Calculations on lutetium (Lu) [P63/mmc, no. 194] with vdW-DF2 yield a spin magnetic moment of Lu of 0.00 μ_B.